Simulation summary

Task: estimate the r2SCAN+rVV10 result for La5As4Se (I4/mmm).
Answer: unit-cell volume (20 atoms) 583.0 Å³

Task: estimate the PBEsol result for AgInBi (Imm2).
Answer: unit-cell volume 144.0 Å³ and number of formula units Z 2

Task: estimate the MACE-MPA-0+D3(BJ) (machine-learned potential) result for CsIrTe2 (P63/mmc, #194).
Answer: unit-cell volume 239.6 Å³ and number of atoms in the cell 8

Q: What does r²SCAN give for CdGa2Se4 (P-42m, #111)?
A: The unit-cell volume is 182.4 Å³ and the number of atoms in the cell is 7.

Task: estimate the r²SCAN result for Fe2AgGe (P-1, #2).
Answer: unit-cell volume (Z = 12) 687.4 Å³ and volume per atom 14.32 Å³

Q: What does r²SCAN give for Mn2Ti5N8 (I4/mmm, #139)?
A: The unit-cell volume is 294.0 Å³ and the number of atoms in the cell is 30.

Task: estimate the r²SCAN result for NdB2C2 (P4/mbm, #127).
Answer: unit-cell volume (10 atoms) 110.9 Å³

Q: What does r²SCAN give for Ti2TaPd3Ge3 (Amm2, #38)?
A: The unit-cell volume is 281.4 Å³, the number of atoms in the cell is 18 and the volume per atom is 15.63 Å³.

Task: estimate the HSE06 result for CsNaHgF6 (P3m1, #156).
Answer: unit-cell volume 184.2 Å³ and number of formula units Z 1

Q: What does PET-OMAD-S (machine-learned potential) give for Al2Cu (I4/mmm)?
A: The unit-cell volume (Z = 2) is 84.77 Å³ and the volume per atom is 14.13 Å³.

Task: estimate the PET-MAD-S 1.6+D3(BJ) (machine-learned potential) result for CaF2 (P42/mnm, #136).
Answer: unit-cell volume (6 atoms) 94.62 Å³

Q: What does r²SCAN give for CrNi5 (P-62m, #189)?
A: The unit-cell volume is 65.39 Å³ and the number of atoms in the cell is 6.